DFT results

DFT-r2SCAN predicts that Co₂Al₂Ge in P3m1 has an average volume per atom of 13.1 Å^3/atom.
r2SCAN+rVV10 with HSE06 band edges gives a tetragonal CuInS₂(110)/orthorhombic Sb₂S₃(100) junction a valence band offset (film relative to the substrate) of 0.609 eV and a conduction band offset (film relative to the substrate) of 0.0127 eV.
r2SCAN+rVV10 predicts that rhombohedral GeSb₂Te₄(0001) with a cubic MgSe(100) overlayer has a work of separation W_sep of 0.32 J/m^2, a closest atomic contact across the interface of 3.42 Å and an interface dipole barrier of 0.10 eV.
DFT-r2SCAN predicts that Mg₆ZnGa₂ in C2/m has a R(450 nm) of 85 %, a R(550 nm) of 85 %, a R(633 nm) of 84 % and a R(650 nm) of 84 %.
DFT-r2SCAN predicts that Zr5Ta in Cm has a per-atom electron population of the occupied Zr(4d) states of 3.1, a normalized first moment of the occupied Zr 4d projected density of states about EF of -1.37 eV, a per-atom electron population of the occupied Ta(5d) states of 4.0 and a normalized first moment of the occupied Ta 5d projected density of states about EF of -1.39 eV.
DFT-r2SCAN gives YF₃ in Pm-3m a maximum polar LO phonon wavenumber of 568 cm-1.
r2SCAN+rVV10 predicts that Al2VSe4 in P-3m1 has an E_form of -1.01 eV per atom.
DFT-r2SCAN predicts that V₆W₅Al in Immm has a real part of the dielectric function at 633 nm of -3.3 and an imaginary part of the dielectric function at 633 nm of 26.
DFT-HSE06 predicts that AgMn₂Br₆ in P-31m has a calculated band gap of 0.00 eV.
r2SCAN+rVV10 gives La4GePS2 in P2/m (remark: metallic, and in good metals electrons carry most of the heat) a Pugh's ductility index (B/G) of 1.69, a vl of 4.94 km/s, a speed of sound (transverse waves) of 2.84 km/s, a mean sound speed of 3.15 km/s, a Debye temperature of 311 K and a minimum lattice thermal conductivity κ_min of 0.65 W/(m·K).
PET-OMAD, harmonic, on a structure that the potential relaxed and DFT didn't gives Ta₄AlC₃ in P6₃/mmc (remark: without LO-TO splitting) a highest phonon wavenumber at q = 0 (without LO–TO splitting) of 717 cm-1. Measurements on Ta4AlC3 (P63/mmc) find a highest zone-centre phonon of 685 cm⁻¹ (α, highest Raman-active mode, E1g, Raman spectroscopy).
DFT-r2SCAN predicts that Cu₂CdO₄ in I4₁/a (at 600 K) has a κL along a in a single 100 nm grain of 3.1 W/(m·K), a single-grain lattice thermal conductivity κl (b axis, 100 nm grain) of 3.1 W/(m·K) and a lattice thermal conductivity κL of an individual 100 nm crystallite along the c axis of 4.1 W/(m·K).
DFT-r2SCAN gives Nb₂BSb in P6₃/mmc a ħω_p of 3.46 eV, a vF,rms of 4.93 ×10⁵ m/s, a product of electrical resistivity ρ and carrier mean free path λ of 21.0 ×10⁻¹⁶ Ω m², a lowest plasma frequency ωp of 2.73 eV, a largest principal value of ωp of 4.60 eV and a figure of merit ρλ along the optimal transport axis of 12.8 ×10⁻¹⁶ Ω m².
DFT-HSE06 gives AgAuTe₂ in P3m1 an E_form of 0.08 eV per atom.
DFT-PBEsol gives AlVO₄ in F-43m (+2% biaxial strain in the (001) plane, other dimensions held) (remark: without LO-TO splitting) a highest phonon wavenumber at q = 0 (without LO–TO splitting) of 961 cm-1.
DFT-r2SCAN predicts that ordered Sn₀.₂₅Si₀.₂₅Ge₀.₅ in P3m1 has a lattice parameter a of 4.108 Å, a c lattice constant of 6.818 Å, a mass density of 4.866 g/cm^3, a mean nearest-neighbour distance of 2.499 Å, a shortest bond length from Si to its first coordination sphere of 2.485 Å and a maximum distance from Si to its first-shell neighbors of 2.609 Å.